{"compound": "Sn2SiGeO8", "space_group": "I-4m2, no. 119", "method": "HSE06", "volume per atom [A^3/atom]": 10.9}
{"compound": "CoPtNi2N", "space_group": "P4/mmm", "method": "MACE-MPA-0 (machine-learned potential)", "remark": "not the ground state", "volume per atom [A^3/atom]": 10.9}